DFT results

r2SCAN+rVV10 shifted to the HSE06 gap gives C9H12CuN2O7 (P-1, No. 2) a n∞ of 1.65, an ε∞ of 2.71, a RI at 589 nm of 1.67, a Δn(λ → ∞) of 0.310, an optical anisotropy Δn (589 nm) of 0.332 and an Abbe number of 39.